Task: estimate the r²SCAN+rVV10 result for UKCs2Se4 (No. 10).
Answer: average partial charge on cesium by Bader partitioning 0.78 e, average partial charge on potassium by Bader partitioning 0.79 e, average partial charge on uranium by Bader partitioning 2.02 e and average partial charge on selenium by Bader partitioning -1.09 e

Q: What does DD-RSH-CAM give for Ni on Li's site in Li2CdSiS4 (Pmn21)?
A: The (1+/0) CTL above the VBM is 3.63 eV and the (1+/0) CTL below the CBM is 1.13 eV.

Task: estimate the r²SCAN+rVV10 result for a-Ga–Sb–Te–Se (17 at.% Ga, 27 at.% Sb, 50 at.% Te and 6 at.% Se) (remark: a learned potential made the glass).
Answer: harmonic specific heat at 500 K 0.218 kJ/(kg K) and harmonic specific heat at 600 K 0.219 kJ/(kg K)

Q: What does r²SCAN+rVV10 shifted to the HSE06 gap give for C12H16Cl2N4O5 (No. 2)?
A: The static refractive index n(0) is 1.77, the optical dielectric constant is 3.15, the n(589 nm) is 1.83, the long-wavelength birefringence is 0.420, the double refraction for 589 nm light is 0.482 and the V_d is 17.

Q: What does r²SCAN+rVV10 give for C10H6Cl6CoN2 (No. 117)?
A: The Co-projected ⟨ω_ph⟩ is 172 cm⁻¹, the C-projected ⟨ω_ph⟩ is 852 cm⁻¹, the N-projected ⟨ω_ph⟩ is 735 cm⁻¹, the H-projected ⟨ω_ph⟩ is 1670 cm⁻¹ and the Cl-projected ⟨ω_ph⟩ is 194 cm⁻¹.

Q: What does r²SCAN give for VFe4Ni3 (Immm)?
A: The resistivity–mean free path product along the worst axis is 25.9 ×10⁻¹⁶ Ω m² and the spin polarization of the current is 34 %.

Q: What does r²SCAN give for AuIrY2 (No. 225)?
A: The enthalpy of formation is -0.88 eV/atom.

Q: What does PET-OMat-S (machine-learned potential) give for PbGe2Si5 (P3m1)?
A: The lowest zone-center optical phonon frequency (negative if imaginary) is 35.08 cm⁻¹.